First-principles data

r2SCAN predicts that PdRh3 (space group P-6m2) has a conventional cell volume of 56.25 Å³ and a number of formula units Z of 1.
SevenNet-0 (machine-learned potential) predicts that Cl1 F3 Rb4 (space group Pm-3m) has a conventional cell volume (8 atoms) of 224.0 Å³.
r2SCAN gives Al1 Li1 S2 (space group I-42d) a conventional cell volume (16 atoms) of 318.1 Å³.
PBE predicts that ordered K0.5Li0.5NbO3 (space group R3) has a conventional cell volume (hexagonal axes) of 390.8 Å³ and a number of atoms in the cell of 30.
PBEsol gives Al4 As1 N2 Sb1 (space group Pmm2) a conventional cell volume (8 atoms) of 131.5 Å³ and a volume per atom of 16.44 Å³.
r2SCAN+rVV10 predicts that LaSiH (space group Cmcm) has a conventional cell volume of 214.7 Å³ and a number of atoms in the cell of 12.
PET-MAD-S 1.6+D3(BJ) (machine-learned potential) gives F3 Fr1 Pb1 (space group Pm-3m) a conventional cell volume (Z = 1) of 113.1 Å³.
r2SCAN predicts that lacunar spinel GaV4Se8 (space group F-43m) has a conventional cell volume (52 atoms) of 1060 Å³.
vdW-DF-cx predicts that B-Ta2O5 (space group C2/c) has a conventional cell volume (Z = 4) of 332.6 Å³.
PBEsol predicts that Ir1 Ta1 (space group Cmcm) has a conventional cell volume of 129.0 Å³, a number of atoms in the cell of 8 and a volume per atom of 16.12 Å³.
LDA gives Cu2 Pd1 (space group P-3m1) a conventional cell volume (3 atoms) of 36.65 Å³.
r2SCAN+U predicts that Co1 O8 Rb1 Se2 (space group P-3) has a conventional cell volume (Z = 1) of 183.7 Å³.